DFT results

DFT (r2SCAN) gives Sm3YRh4 in Im-3m, no. 229 a volume of the conventional unit cell (Z = 2) of 334.5 Å³.

hybrid DFT (HSE06) gives RaSrHfSnO6 in Pmmm a volume of the conventional unit cell of 141.6 Å³ and a number of formula units Z of 1.